ScNi2(111)/Ru(0001) interface, coincidence cell 3 by r2SCAN+rVV10 -> W_sep 4.48 J/m2, shortest interatomic distance across the interface 2.36 angstrom, work function difference (ScNi2 minus Ru) -0.381 eV
HgCdTe2(112) [zincblende (110)]/ZnSnSb2(110) interface, coincidence cell 4 by r2SCAN+rVV10 -> W_sep 0.95 J/m2, shortest interatomic distance across the interface 2.64 angstrom, interfacial dipole 0.07 eV
SiSe2(010)/Y3Al5O12(100) interface by r2SCAN+rVV10 -> W_sep 0.416 J/m2, shortest interatomic distance across the interface 2.51 angstrom, interfacial dipole -0.598 eV
Au(111)/Lu(0001) interface, coincidence cell 2 by r2SCAN+rVV10 -> W_sep 4.01 J/m2, shortest interatomic distance across the interface 2.73 angstrom, work function difference (Au minus Lu) 1.50 eV
TiN(001)/baddeleyite-structured ZrO2(111) interface by r2SCAN+rVV10 (remark: this method failed a lab check: a work of adhesion's change between two substrates) -> W_sep 0.85 J/m2, metal–substrate work of adhesion Wa (not exceeding 2σ_metal) 0.85 J/m2, Young–Dupré contact angle 121 degrees
CuGaSe2(110)/ZnSnP2(110) interface by r2SCAN+rVV10 -> W_sep 1.55 J/m2, shortest interatomic distance across the interface 2.21 angstrom, interfacial dipole 0.03 eV
Cr2AlC(0001)/CuSe2(010) interface by r2SCAN+rVV10 -> W_sep 3.42 J/m2, shortest interatomic distance across the interface 2.33 angstrom, work function difference (Cr2AlC minus CuSe2) -0.51 eV
Sb(0001) on YB6(111) (calcium hexaboride structure) by r2SCAN+rVV10 -> W_sep 0.52 J/m2, metal–substrate work of adhesion Wa (not exceeding 2σ_metal) 0.52 J/m2, Young–Dupré contact angle 42 degrees, equilibrium interface separation deq 2.36 angstrom
Ag(100)/ZrS(001) interface by r2SCAN+rVV10 -> W_sep 0.98 J/m2, shortest interatomic distance across the interface 2.60 angstrom, work function difference (Ag minus ZrS) 0.99 eV
Al(100)/SrPd2(111) interface, coincidence cell 4 by r2SCAN+rVV10 -> W_sep 2.29 J/m2, shortest interatomic distance across the interface 2.47 angstrom, work function difference (Al minus SrPd2) 1.53 eV
Ge(100)/SiS2(010) interface by r2SCAN+rVV10 -> W_sep 0.28 J/m2, shortest interatomic distance across the interface 3.25 angstrom, interfacial dipole 0.44 eV
TbHg(110)/bixbyite-type Pr2O3(110) interface by r2SCAN+rVV10 (remark: this method failed a lab check: work of separation) -> W_sep 1.63 J/m2
I41/amd TiO2(112) on Fm-3m SrTe(100) by r2SCAN+rVV10 -> W_sep 0.46 J/m2, shortest interatomic distance across the interface 2.39 angstrom, interfacial dipole 1.02 eV
Ca(001) on Ti2N(110) (anti-rutile structure) by r2SCAN+rVV10 -> W_sep 1.71 J/m2, metal–substrate work of adhesion Wa (not exceeding 2σ_metal) 1.10 J/m2, Young–Dupré contact angle 0 degrees, equilibrium interface separation deq 1.68 angstrom
SrS2(001)/TmNiSb(100) interface by r2SCAN+rVV10 -> W_sep 2.56 J/m2, shortest interatomic distance across the interface 2.29 angstrom, interfacial dipole 2.52 eV
W(110)/MgGa2O4(001) interface by r2SCAN+rVV10 (remark: this method failed a lab check: a work of adhesion's change between two substrates) -> W_sep 1.36 J/m2, metal–substrate work of adhesion Wa (not exceeding 2σ_metal) 1.36 J/m2, Young–Dupré contact angle 131 degrees
Ir(110)/Cd(10-10) interface, coincidence cell 4 by r2SCAN+rVV10 -> W_sep 3.57 J/m2, shortest interatomic distance across the interface 2.71 angstrom, work function difference (Ir minus Cd) 0.881 eV
V(110) on Ti-ended Ti2GaC(0001) (211 MAX structure) by r2SCAN+rVV10 -> W_sep 4.79 J/m2, metal–substrate work of adhesion Wa (not exceeding 2σ_metal) 4.79 J/m2, Young–Dupré contact angle 50.3 degrees, equilibrium interface separation deq 2.39 angstrom
ZnSe2(110)/AlSb(110) interface, coincidence cell 2 by r2SCAN+rVV10 -> W_sep 0.963 J/m2, shortest interatomic distance across the interface 2.47 angstrom, interfacial dipole -0.149 eV
Ibam SiS2(010) on I-42d ZnGeAs2(100) by r2SCAN+rVV10 -> W_sep 0.208 J/m2, shortest interatomic distance across the interface 3.24 angstrom, interfacial dipole -0.0565 eV
Pa-3 SrN2O6(100) on Pca21 HfO2(100) by r2SCAN+rVV10 -> W_sep 0.697 J/m2, shortest interatomic distance across the interface 2.29 angstrom, interfacial dipole -0.280 eV
Sb2Se3(100)/hexagonal ZnS(10-10) [4H polytype] interface by r2SCAN+rVV10 -> W_sep 0.27 J/m2, shortest interatomic distance across the interface 2.54 angstrom, interfacial dipole -0.85 eV
CaO(100)/MgTa2O6(100) interface by r2SCAN+rVV10 -> W_sep 0.395 J/m2, shortest interatomic distance across the interface 2.61 angstrom, interfacial dipole -0.495 eV
t-ZrO2(001)/4H SiC(11-20) interface by r2SCAN+rVV10 -> W_sep 3.77 J/m2, shortest interatomic distance across the interface 1.67 angstrom, interfacial dipole -0.260 eV